Calculated properties

DFT-LDA gives trigonal SrSc2ZrO6 (#164) a unit cell volume of 130.6 Å³, a number of formula units Z of 1 and a volume per atom of 13.06 Å³.

r²SCAN+rVV10 predicts that Lu2O2Se (P63/mmc) has a unit-cell volume (10 atoms) of 160.4 Å³.

r²SCAN+SOC gives orthorhombic Mo4RhPt3 (#38) a cell volume of 239.0 Å³, a number of formula units Z of 2 and a volume per atom of 14.94 Å³.

optB88-vdW gives tetragonal ZrAgAl2 (#123) a volume of the unit cell of 72.33 Å³ and a number of formula units Z of 1.